CdBaSe2O6 [R-3] by r2SCANh+SOC → unit cell volume (hexagonal axes) 488.8 Å³, number of atoms in the cell 30, volume per atom 16.29 Å³
SrK2I4 [C2/m] by MS1 → unit cell volume (14 atoms) 690.4 Å³
ZnCa2Si [Fm-3m] by PET-OMat-S (machine-learned potential) → unit cell volume 382.2 Å³, number of atoms in the cell 16, volume per atom 23.89 Å³
Al6Be5Ge5As16 [P-4] by HSE06 → unit cell volume (64 atoms) 1343 Å³